Computed values

Task: estimate the PET-OMat-S (machine-learned potential) result for In3GaP3Sb (space group Pmm2).
Answer: unit cell volume (8 atoms) 216.6 Å³ and volume per atom 27.08 Å³

Q: What does MACE-MPA-0 (machine-learned potential) give for Ag4Mg3Sc (space group P4/mmm)?
A: The unit-cell volume is 153.1 Å³, the number of formula units Z is 1 and the volume per atom is 19.14 Å³.

Q: What does r2SCAN give for AlCe2Ni4Si3 (space group P-4m2)?
A: The unit cell volume is 154.7 Å³ and the number of atoms in the cell is 10.

Q: What does PBEsol give for P8Si3Zr3 (space group P-6)?
A: The conventional cell volume is 262.0 Å³, the number of formula units Z is 1 and the volume per atom is 18.71 Å³.

Q: What does rev-vdW-DF2 give for κ-AlCCo3?
A: The unit cell volume is 50.77 Å³, the number of formula units Z is 1 and the volume per atom is 10.15 Å³.

Q: What does r2SCAN give for GaIr4Sc3 (space group Pmmm)?
A: The unit cell volume is 126.4 Å³, the number of atoms in the cell is 8 and the volume per atom is 15.80 Å³.

Q: What does PET-OMat-S (machine-learned potential) give for C2HfNTi2 (space group I4mm)?
A: The unit-cell volume (12 atoms) is 130.5 Å³.

Task: estimate the r2SCAN result for F5NaOTe (space group P1).
Answer: cell volume V 119.7 Å³ and number of formula units Z 1